Calculated properties

compound  space group  system  lab value  method  remark  γ_el [mJ/(mol K²)]
antiperovskite InNTi3  -  -  -  PBEsol+DMFT  -  14.790
(110) AlMn2Mo surface  P4/mmm  t_film = 6.2 Å  -  PBEsol+DMFT  -  47.80
MoS6SnTa  P3m1  pressurized to 3 GPa  -  PBEsol+DMFT  -  7.272
Ru3Ta  P6_3/mmc  -  -  PBEsol+DMFT  -  14.720
(001) CuPdSn surface  I4/mmm  t_film = 20.3 Å  -  PBEsol+DMFT  -  3.321
FeRu7  Fm-3m  -  -  PBEsol+DMFT  -  32.072
CoNi2Zn  R-3m  -  -  PBEsol+DMFT  -  49.96
Ni2PtRu3  P3m1  -  -  PBEsol+DMFT  -  31.572
NbIrCo2  Amm2  -  -  PBEsol+DMFT  -  10.776
(110) CoPtZn2 surface  Fm-3m  t_film = 6.2 Å  -  PBEsol+DMFT  -  77.52
(0001) Ni surface  R-3m  t_film = 12.0 Å  -  PBEsol+DMFT  -  27.54
HfIrNiSi3  R3m  -  -  PBEsol+DMFT  -  4.056
CoFeGaTa  F-43m  -  -  PBEsol+DMFT  -  22.696
Ca3Cu2O5  Immm  (010) biaxial strain, ε = -0.5%  -  PBEsol+DMFT  doubtful: the run may have ended in a false, metastable or unconverged electronic or spin state  29.45
CoV  Pm-3m  ε_[110] = -1%, uniaxial  -  PBEsol+DMFT  -  24.62
cubic NV  -  pressurized to 12 GPa  NV (B1, Fm-3m) at ambient pressure: Sommerfeld coefficient = 8.6 mJ/(mol K²) (low-temperature specific heat)  PBEsol+DMFT  -  5.418
Ag3Co2Cu3  C2/m  -  -  PBEsol+DMFT  -  111.44
CFe2Ge2ScY  Cm  -  -  PBEsol+DMFT  -  10.682
Ta3NbW2Cu2  Pmm2  -  -  PBEsol+DMFT  -  19.496
FeNbZr  Pmmn  2/2 superlattice  -  PBEsol+DMFT  -  12.462
In4Ni4BiSb3  P-43m  -  -  PBEsol+DMFT  -  10.92
Co3Ti  R-3m  -  -  PBEsol+DMFT  -  27.444
Co2N  Pnnm  -  -  PBEsol+DMFT  -  14.742
Al3Nb2TaW6  Immm  -  -  PBEsol+DMFT  -  27.00
Ti3As  Pm-3n  -  -  PBEsol+DMFT  -  19.600
MoRh8  I4/mmm  -  -  PBEsol+DMFT  -  27.630
As6CuPdZr4  I-42m  -  -  PBEsol+DMFT  -  11.04
AsTi  P6_3/mmc  -  -  PBEsol+DMFT  -  2.532
AlNi3  Fm-3m  -  AlNi3 (Cu3Au type, Pm-3m): Sommerfeld coefficient = 26 mJ/(mol K²)  PBEsol+DMFT  -  7.204
CGaTi2 MAX phase  P6_3/mmc  ε_[0001] = -2.4%, uniaxial  -  PBEsol+DMFT  -  3.392
Ga3Hf2Ni  R-3m  -  -  PBEsol+DMFT  -  9.744
BFeMn  P4/nbm  2/2 superlattice  -  PBEsol+DMFT  -  17.673